When Ge₂PtS₂Te₂ (#12) (temp. 600 K) is calculated with r2SCAN+rVV10, the phonon thermal conductivity (κ_ph) is 5.1 W/(m K), the lattice thermal conductivity κ_l in the absence of isotopic disorder is 5.2 W/(m K), the lattice thermal conductivity at a crystallite size of 100 nm is 3.3 W/(m K), the lattice thermal diffusivity is 3.0 mm²/s, the C_V per unit volume is 1.72 MJ/(m³ K) and the heat-capacity-weighted anharmonic linewidth-to-frequency ratio in percent is 1.7.

When orthorhombic FeS₂ is calculated with r2SCAN with spin–orbit coupling (remark: The undoped crystal's own electrons and holes change the coefficient by 10 μV/K or more up to 10¹⁸ per cm³ at 900 K, and the second set's often at heavier doping and lower temperature too. Those values hang on the gap, and on giving electrons and holes the same relaxation time. r2SCAN usually makes a gap too narrow. HSE06 gives these bands a gap of 2.23 eV), the undoped Seebeck coefficient at 900 K is -191 μV K⁻¹.

We ran r²SCAN on Ti₄Ru₃Rh intermetallic (#47) and found that its plasma frequency is 4.11 eV, its root-mean-square Fermi velocity is 5.07 ×10⁵ m/s, its product of electrical resistivity ρ and carrier mean free path λ is 15.3 ×10⁻¹⁶ Ω m², its min. plasma freq. is 3.37 eV, its ω_p,max is 4.63 eV and its product of resistivity and electron mean free path along the most favourable axis is 11.6 ×10⁻¹⁶ Ω m².

When the silver chromium oxide AgCr₂O₆ (#2) is calculated with r2SCAN+U, the B_0 is 24 GPa.

We ran r2SCAN+rVV10 on Cs₃EuP₂S₈ (#4) and found that its N_5d(E_F) of Eu in states/(eV·Eu atom) is 0.051, its N_4f(E_F) of Eu in states/(eV·Eu atom) is 2.58, its N_3p(E_F) of P in states/(eV·P atom) is 0.004 and its N_3p(E_F) of S in states/(eV·S atom) is 0.33.

When a F-for-Se substitution in AgLaSSe₂Sr (#63) is calculated with r2SCAN+rVV10 with HSE06 band edges (remark: further charges may be stable), the (+/−) charge transition level above the VBM is 1.98 eV and the (+/−) charge transition level below the CBM is 0.33 eV.

We ran PBE0 on the O-P pair (Oᵢ–P_Si) in beta-N₄Si₃ (#176) and found that its (+/0) charge transition level above the VBM is 1.73 eV and its (0/−) charge transition level above the VBM is 2.03 eV.

We ran Boltzmann equation in r2SCAN+rVV10 on PtRh₃SbTe₃Y₄ (#160) (temperature: 300) and found that its average lattice thermal conductivity at 300 K from the Boltzmann transport equation with r2SCAN is 3.40 W/(m K), its worst-direction phonon thermal conductivity k_ph at 300 K (Boltzmann transport, r2SCAN) is 3.36 W/(m K), its max/min LTC anisotropy at 300 K (DFT-r2SCAN + BTE) is 1.04, its average frequency-normalised phonon linewidth at 300 K (Boltzmann transport, r2SCAN) is 0.88 % and its relative coherence contribution to the lattice thermal conductivity at 300 K (BTE, r2SCAN) is 4.03 %.

We ran r2SCAN+U on Ca₂Cl₂NiO₁₀Te₄ (#2) and found that its formation energy per atom is -1.76 eV per atom.

When CrPdFe₃Ni intermetallic (#160) is calculated with PET-OMat-S (machine-learned potential), the B_0 is 138 GPa.

When Sc5MgPt4 (P4/mmm) is calculated with r²SCAN, the average Sc Bader charge is 1.57 e and the average Pt Bader charge is -1.90 e.

When a R3̄m Ba₃Nb₂O₈ (011̄2)/F4̄3m BAs (110) junction is calculated with r2SCAN+rVV10, the work of separation (WoS) is 1.06 J m-2, the minimum distance across the interface d_min is 1.43 Å and the interface dipole potential step ΔV is -1.57 eV.